SrPtZn (No. 62) by r2SCAN → principal EFG component Vzz at the Sr site 2.22 ×10²¹ V/m², (Vxx − Vyy)/Vzz at the Sr site 0.63, Sr quadrupolar coupling magnitude 16.4 MHz, highest pure quadrupole resonance frequency of strontium 2.64 MHz, principal EFG component Vzz at the Zn site 2.99 ×10²¹ V/m², (Vxx − Vyy)/Vzz at the Zn site 0.23
FeHfF6 (No. 2) by HSE06 → magnitude of the largest Fe magnetic moment within atomic spheres 3.49 Bohr magnetons
LaAuAl4Si2 (No. 166) by r2SCAN → product of resistivity and electron mean free path along the least favourable axis 78.2 ×10⁻¹⁶ Ω m²
Bi2NiAlO6 (No. 146) by r2SCAN+U → n(Bi 6s) per atom summed over filled states 1.7, DOS-weighted average of E − E_VBM over occupied Bi 6s states -8.50 eV, n(Bi 6p) per atom summed over filled states 1.3, DOS-weighted average of E − E_VBM over occupied Bi 6p states -4.07 eV, n(Al 3p) per atom summed over filled states 0.6, DOS-weighted average of E − E_VBM over occupied Al 3p states -4.45 eV
CsErZnSe3 (No. 63) by r2SCAN+rVV10 (remark: without LO-TO splitting) → highest phonon wavenumber at q = 0 (without LO–TO splitting) 236 cm-1
VCoAl2 (No. 123) by r2SCAN → plasma frequency 3.60 eV, √⟨v_F²⟩ 4.04 ×10⁵ m/s, electrical resistivity times electron MFP 15.9 ×10⁻¹⁶ Ω m², plasma frequency along the direction where it is lowest 3.40 eV, maximum plasma energy ħω_p 3.70 eV, ρ × λ (best axis) 14.9 ×10⁻¹⁶ Ω m²
CaMg(PO4)F (No. 15) by HSE06 → theoretical Eg^dir 7.69 eV
La6NbNi (No. 194) by r2SCAN → D_calc 6.70 g cm⁻³, cohesive energy 4.22 eV atom⁻¹, Fermi-level density of states 1.08 per eV per atom
CsAuF6 (No. 166), under biaxial strain of -1% in the (0001) plane by PBEsol → volume 18.5 Å³/atom
EuP5O14 (No. 14) by r2SCAN → n-type DOS effective mass 18 m_0, NC (300 K) 1.9e+21 cm^-3, gap to the next-higher conduction band in the same spin channel 0.00 eV, absolute energy difference between the majority- and minority-spin conduction band edges 3.80 eV, hole eff. mass 34 m_0, effective hole mass for density of states calculations 7.5 m_0
LaMg2Sb2 (P-3m1) by PBEsol+SOC → resistivity at 300 K with current parallel to a 33 μΩ-cm, ρc(300 K) 360 μΩ-cm
zircon TbVO4, holes by HSE06 → thermopower at 600 K for a doping level of 1e+18 cm⁻³ 832 μV K⁻¹, thermopower at 600 K for a doping level of 1e+19 cm⁻³ 634 μV K⁻¹, thermopower at 600 K for a doping level of 1e+20 cm⁻³ 436 μV K⁻¹, thermopower at 600 K for a doping level of 1e+21 cm⁻³ 246 μV K⁻¹
Ba5Ru2O9(O2) (No. 15) by r2SCAN → Pugh's ratio B/G 2.19, speed of longitudinal sound waves 4.84 km s⁻¹, transverse speed of sound 2.58 km s⁻¹, average speed of sound 2.88 km s⁻¹, Debye temperature (ΘD) 344 K, amorphous limit of the lattice thermal conductivity 0.89 W m⁻¹ K⁻¹
Cs2SnTe2Se (C2/m), 119Sn Mössbauer spectrum by r2SCAN+rVV10 → isomer shift (IS) at the Sn site relative to CaSnO3 or SnO2 1.67 mm/s, nuclear quadrupole splitting of Sn 1.10 mm/s, principal EFG component Vzz at the Sn site -12.2 ×10²¹ V/m², (Vxx − Vyy)/Vzz at the Sn site 0.74
Ba3Np2O7 (No. 139) by r2SCAN → E_hull 24 meV/atom, cohesive energy 6.19 eV atom⁻¹, D_calc 7.55 g cm⁻³, SOC-corrected formation energy -3.300 eV atom⁻¹
Fe2PtCl8 (No. 12) by r2SCAN+U+rVV10 → absolute local spin moment on Fe including SOC 3.84 Bohr magnetons, absolute local spin moment on Cl including SOC 0.14 Bohr magnetons
Y2H4S (R-3m) by r2SCAN shifted to the HSE06 gap → refractive index n (λ → ∞) 2.56, ε∞ 6.56, n(589 nm) 2.99, optical birefringence (λ → ∞) 0.178, Δn at 589 nm 0.576, E_onset (direct absorption, α = 1/μm) 2.11 eV
Ga7BN8 (No. 8), hydrogen at an interstitial site by HSE06 → (+/-) thermodynamic transition level above the valence band edge 2.72 eV, (+/-) thermodynamic transition level below the conduction band edge 0.70 eV
ErCuPb (P63mc) by r2SCAN+SOC (remark: The undoped crystal's own electrons and holes change the coefficient by 10 μV/K or more up to 10²⁰ per cm³ at 300 K, up to 10²¹ at 600 K and up to 10²¹ at 900 K, and the second set's often at heavier doping and lower temperature too. Those values, of which some even have their sign reversed, hang on the overlap, and on giving electrons and holes the same relaxation time. r2SCAN can close a real gap. In the DFT code and without spin-orbit coupling, HSE06 gives these bands no gap) → intrinsic σ/τ at 300 K 81 ×10¹⁸ per Ω m s, intrinsic σ/τ at 600 K 80 ×10¹⁸ per Ω m s, intrinsic σ/τ at 900 K 81 ×10¹⁸ per Ω m s
Cs4MnAs2S8 (No. 2), (001) facet, terminated by Cs over MnS by r2SCAN+rVV10 → E_CBM − ESS (lowest unoccupied surface state) 0.27 eV, direction-averaged surface stress (tensile positive) -0.2 N/m
LiNpICl4 (No. 12) by r2SCAN+rVV10 shifted to the HSE06 gap → theoretical absorption onset energy minus bandgap 0.27 eV, E_onset (direct absorption, α = 10/μm) 3.37 eV, 589 nm absorption coefficient due to k-conserving transitions 0.00 per μm, η_max of an ideal 0.5 μm thick solar cell (direct transitions only) 9.9 %
DyCsSe2 (No. 166), in the unit cell of DyTlSe2 by HISS (remark: doubtful: the run may have ended in a false, metastable or unconverged electronic or spin state) → theoretical band gap 0.00 eV
tetragonal RbN3(100)/cubic ZrO2(111) heterostructure by r2SCAN+rVV10 with HSE06 band edges → VBO (RbN3 − ZrO2) 0.715 eV, CBO (RbN3 − ZrO2) 1.28 eV
TaNb2O6 (P42/mnm) by r2SCAN → formation energy from the elements -2.81 eV atom⁻¹